rhombohedral Sr-Sc-Ir compound SrSc$_2$Ir$_9$ (space group R$\bar{3}$m, rhombohedral), 193Ir nuclear gamma resonance (NGR) spectrum
functional: r2SCAN
mean isomer shift δ with respect to metallic iridium: 0.92 mm/s

orthorhombic Zr-Ir-Zn compound Zr$_5$Ir$_6$Zn (space group Immm, orthorhombic), 193Ir nuclear gamma resonance (NGR) spectrum
functional: r2SCAN
mean isomer shift δ with respect to metallic iridium: 1.01 mm/s